Computed values

r²SCAN run on Ta2IrGa3 in P63/mmc finished: resistivity–mean free path product along the worst axis = 25.5 ×10⁻¹⁶ Ω m²
r²SCAN run on hexagonal Y3NiGa5 in P-62m, hexagonal finished: resistivity–mean free path product along the worst axis = 33.1 ×10⁻¹⁶ Ω m²